First-principles data

Formula & Symmetry & Method & Result \\
\hline
orthorhombic Pd$_{4}$Se & Fdd2 & r²SCAN & cell volume V (Z = 8) 639.2 Å³ \\
trigonal ordered Sc$_{0.5}$In$_{0.5}$N & P3m1 & PET-OMat-S (machine-learned potential) & cell volume V (4 atoms) 61.14 Å³ \\
GdN & Fm-3m & GGA-PBEsol & cell volume V (Z = 4) 119.4 Å³ \\
L12-ordered PtFe$_{3}$ & - & optB86b-vdW & cell volume V 50.92 Å³; number of formula units Z 1 \\